Calculated properties

Within r2SCAN+rVV10, tetragonal Nb₂VPb₅Te₂ in P4/mmm is found to have a volume of the unit cell of 259.3 Å³ and a number of formula units Z of 1. tetragonal WNi₄ in I4/m was studied in r2SCAN meta-GGA, where its volume of the unit cell equals 113.5 Å³ and its number of formula units Z equals 2. Within r2SCAN+D3(BJ)-ATM, YIrRh2C in P4/mmm is found to have a volume of the unit cell (5 atoms) of 71.83 Å³. Within HSE06 hybrid DFT, orthorhombic IrAl₇ in Pmmm is found to have a volume of the unit cell of 122.0 Å³ and a number of atoms in the cell of 8. Within PET-OMAD-S (machine-learned potential), tetragonal Sc₄RhGa₃ in P4/mmm is found to have a volume of the unit cell (8 atoms) of 141.2 Å³ and a volume per atom of 17.65 Å³. L11 AuCu was studied in EAM (force field), where its volume of the unit cell (hexagonal axes) equals 87.91 Å³, its number of atoms in the cell equals 6 and its volume per atom equals 14.65 Å³. rhombohedral InAlAsBi in R3m was studied in SCAN, where its volume of the unit cell (hexagonal axes, 12 atoms) equals 359.4 Å³. cubic BeMoO₄ in F4̄3m was studied in DFT (PBEsol), where its volume of the unit cell equals 473.4 Å³ and its number of atoms in the cell equals 24.